Calculated properties

Compound & Symmetry & System & Functional & Result \\
\hline
InGa5S8 & Cc & temperature: 300 & r2SCAN+rVV10 & lattice thermal conductivity along the c axis at 300 K (BTE, r2SCAN) 0.72 W/(m K) \\
orthorhombic calcium antimonide & Pnma & temperature: 300 & r2SCAN & lattice thermal conductivity along the c axis at 300 K (BTE, r2SCAN) 1.36 W/(m K) \\
chalcopyrite ZnSiP2 & I-42d & temperature: 300 & r2SCAN & lattice thermal conductivity along the c axis at 300 K (BTE, r2SCAN) 27.95 W/(m K); lattice thermal conductivity enhancement on isotopic purification at 300 K (r2SCAN) 3.5 % \\
orthorhombic AlGeLiO$_4$ & Imma & temperature: 300 & r2SCAN & lattice thermal conductivity along the c axis at 300 K (BTE, r2SCAN) 25.04 W/(m K) \\
K2B2S5 & Pbcn & temperature: 300 & r2SCAN & lattice thermal conductivity along the c axis at 300 K (BTE, r2SCAN) 0.46 W/(m K) \\
rhombohedral Bi$_2$SnTe$_4$ & R-3m & temperature: 300 & r2SCAN+rVV10 & lattice thermal conductivity along the c axis at 300 K (BTE, r2SCAN) 0.59 W/(m K) \\
monoclinic CdCuScTe$_4$Tl$_2$ & C2/m & - & r2SCAN & lattice thermal conductivity along the c axis at 300 K (BTE, r2SCAN) 0.18 W/(m K) \\
Cu2BeSiS4 & Pmn21 & temperature: 300 & r2SCAN & lattice thermal conductivity along the c axis at 300 K (BTE, r2SCAN) 10.01 W/(m K) \\
monoclinic GaGeN$_3$Zn & P2$_1$ & temperature: 300 & r2SCAN & lattice thermal conductivity along the c axis at 300 K (BTE, r2SCAN) 74.88 W/(m K) \\
monoclinic Ca$_5$CdO$_6$ & C2/m & temperature: 300, grain: 20 & r2SCAN & lattice thermal conductivity along the c axis at 300 K (BTE, r2SCAN) 8.52 W/(m K) \\
Be4SiAs2Se3 & I-4m2 & temperature: 300 & r2SCAN & lattice thermal conductivity along the c axis at 300 K (BTE, r2SCAN) 49.81 W/(m K); lattice thermal conductivity enhancement on isotopic purification at 300 K (r2SCAN) 54.9 % \\
orthorhombic CaO$_6$Pd$_3$ & Cmmm & temperature: 300 & r2SCAN & lattice thermal conductivity along the c axis at 300 K (BTE, r2SCAN) 47.03 W/(m K); lattice thermal conductivity enhancement on isotopic purification at 300 K (r2SCAN) 4.9 % \\